First-principles data

[r2SCAN+rVV10] P6_3/mmc Hf3Al3C5 (0001)/Im-3m W (110), coincidence cell 3: work of separation = 3.81 J/m², minimum interfacial distance = 2.65 angstrom, contact potential difference = -1.16 eV
[DFT-LDA] scheelite ZrGeO4, +1.6% equibiaxial strain in (100): lowest zone-center optical phonon frequency (negative if imaginary) = 167.0 1/cm